First-principles data

DFT (r2SCAN) predicts that oxygen in an interstitial position (O(i)) in orthorhombic IrGe [No. 62] has a volume change on inserting one O atom of 10.6 Å^3 and a Δμ_tot of the cell upon incorporation of a single O atom of 0.00 μ_B.